First-principles data

Li₃LaAs₂, thin film exposing the (101̄0) face, roughly 11 angstroms thick by HSEsol -> computed Eg (direct) 0.867 eV
HfFeIrAl [F4̄3m, no. 216], holes by r2SCAN with spin–orbit coupling (remark: The undoped crystal's own electrons and holes change the coefficient by 10 μV/K or more up to 10¹⁹ per cm³ at 600 K and up to 10²⁰ at 900 K, and the second set's often at heavier doping and lower temperature too. Those values hang on the gap, and on giving electrons and holes the same relaxation time. HSE06 gives these bands a gap of 1.40 eV) -> Seebeck coefficient S at T = 900 K and doping concentration 1e+18 cm⁻³ 59 μV K⁻¹, Seebeck coefficient S at T = 900 K and doping concentration 1e+19 cm⁻³ 130 μV K⁻¹, Seebeck coefficient S at T = 900 K and doping concentration 1e+20 cm⁻³ 214 μV K⁻¹, Seebeck coefficient S at T = 900 K and doping concentration 1e+21 cm⁻³ 114 μV K⁻¹